| Crystal | Space group | Case | Method | Remark | Result | measured |
|---|---|---|---|---|---|---|
| BaAgCrSe3 | P21/m | - | DFT-r2SCAN | - | highest spin moment in any atom-centred sphere 2.99 μB | - |
| Na2InGaSe4 | I-4 | - | PET-MAD-S 1.6 (machine-learned potential) | - | arithmetic mean of the Voigt and Reuss shear moduli 8.55 GPa; Young's modulus (Voigt–Reuss–Hill average) 23.26 GPa; Γ-point frequency of the computational cell's topmost phonon branch 243.5 cm⁻¹; Poisson's ratio (Hill) 0.360; polycrystalline longitudinal sound velocity 3.135 km s⁻¹; S-wave velocity of the polycrystalline material 1.464 km s⁻¹ | - |
| Li3GaGe2 | Cmcm | - | rev-vdW-DF2 | - | net spin moment 0.00 μB per atom | - |
| GaI2Cl | P-1 | - | r2SCAN + SOC | - | bandgap (r2SCAN, SOC included) 2.37 eV | - |
| Cu2Ga2TeSe3 | C2 | - | strained cells' levels (r2SCAN, without spin-orbit coupling) | - | valence-band deformation potential 2.0 eV | - |
| Cs4Au6S5 | P31m | - | r2SCAN+rVV10 | - | energy above the convex hull 0.0 meV/atom; crystal binding energy relative to isolated atoms 3.50 eV per atom; volumetric mass density 6.59 g cm⁻³; ΔH_f (incl. SOC) -0.729 eV per atom | - |
| o-LiBH4 | - | neutral Li vacancy (V_{Li}), Li-rich | DFT-r2SCAN | - | defect formation energy without geometry optimisation 5.65 eV; change in total magnetization 1 μB | - |
| Sc3Y2Al2N7 | R3m | - | r2SCANh+SOC | - | calculated band gap 1.11 eV | - |
| zinc-blende GaP | F-43m | S–Te defect pair (S_{P}–Te_{P}) | DFT-HSE06 | - | metastable trap level E_t − E_v (+2/+1) 1.92 eV; metastable trap depth E_c − E_t (+2/+1) 0.32 eV | - |
| C8H9CuN5O3S | P-1 | - | r2SCAN+rVV10 | - | magnitude of the S quadrupole coupling constant 31.0 MHz; maximum sulfur nuclear quadrupole resonance (NQR) frequency 15.5 MHz | - |
| orthorhombic BaF2 | - | - | DFT-r2SCAN | - | energy above the convex hull 20 meV/atom; crystal binding energy relative to isolated atoms 5.43 eV per atom; volumetric mass density 5.43 g cm⁻³ | density 5.409 g/cm³ (orthorhombic); BaF2 (Fm-3m): cohesive energy 1533 kJ/mol (atomization energy of the solid) |
| amorphous Ga0.8In0.2O1.29N0.14 on 4H-SiC | - | - | r2SCAN with hybrid band edges | a learned potential made the glass | ΔE_v (4H-SiC relative to Ga0.8In0.2O1.29N0.14) 2.193 eV | - |